Computed values

With DFT-r2SCAN, we obtain for a dilute O solute in SrCuC (P-3m1) a heat of solution of O on C's site of 2.09 eV, a heat of solution of O on C's site at saturation of 7.91 eV and a change of volume by one atom of O on C's site of -3.3 Å³.